{"formula": "trigonal SnVSe4", "sg": "P-3m1", "xc": "PBE+D3(BJ)", "unit-cell volume [Å³]": 134.3, "number of atoms in the cell": 6}
{"formula": "tetragonal FeMnMo2", "sg": "P4/mmm", "xc": "MACE-MPA-0 (machine-learned potential)", "unit-cell volume (Z = 1) [Å³]": 53.51, "volume per atom [Å³]": 13.38}
{"formula": "monoclinic Na3SbO4", "sg": "P2/c", "xc": "r2SCAN", "unit-cell volume [Å³]": 193.9, "number of formula units Z": 2}
{"formula": "monoclinic Lu2CaO4", "sg": "P2/m", "xc": "r²SCANh", "unit-cell volume (Z = 1) [Å³]": 104.5}
{"formula": "monoclinic K2FrI2Br", "sg": "Cm", "xc": "PET-MAD-S 1.6 (machine-learned potential)", "unit-cell volume (24 atoms) [Å³]": 1130}
{"formula": "tetragonal Al3La5", "sg": "I4/mcm", "xc": "r2SCAN", "unit-cell volume (Z = 4) [Å³]": 974.1}
{"formula": "orthorhombic La2BaSe4", "sg": "Pnma", "xc": "r²SCAN+rVV10", "unit-cell volume [Å³]": 866.0, "number of atoms in the cell": 28, "volume per atom [Å³]": 30.93}
{"formula": "MgTaRu2", "sg": "Fm-3m", "xc": "CHGNet 0.3.0 (machine-learned potential)", "unit-cell volume [Å³]": 245.7, "number of formula units Z": 4, "volume per atom [Å³]": 15.35}